Within DFT (r2SCAN), OSc (P6₃/mmc, #194) is found to have a permittivity at 633 nm (ε1) of 3.1 and a permittivity at 633 nm (ε2) of 5.5.

BaIn₄Sb₂ (C2/m, #12) was studied in DFT (PBEsol), where its formation energy equals -0.29 eV per atom.